DFT results

* half-Heusler HfPtGe (space group F-43m): PBE volume of the conventional unit cell (12 atoms) 236.9 Å³
* TlBaO3 (space group Pm-3m): PBEsol cell volume 78.03 Å³, number of atoms in the cell 5
* AlSbSSe3 (space group P1): HISS+SOC cell volume (6 atoms) 175.9 Å³
* TiZrB2 (space group P2_1/c): r²SCAN cell volume (16 atoms) 194.8 Å³
* Hf2S3 (space group C2/m): SCAN cell volume 387.9 Å³, number of atoms in the cell 20
* W4Nb (space group I4/m): r²SCAN volume of the unit cell (Z = 2) 162.5 Å³, volume per atom 16.25 Å³
* TiZr3Se8 (space group Amm2): PBE cell volume (24 atoms) 706.8 Å³, volume per atom 29.45 Å³
* Ni2NbTaSi2 (space group Pmn2_1): PBEsol cell volume 158.2 Å³, number of formula units Z 2